Simulation summary

PET-MAD-S 1.6 (machine-learned potential) gives cubic Au [Fm-3m] a conventional cell volume of 71.27 Å³ and a number of atoms in the cell of 4.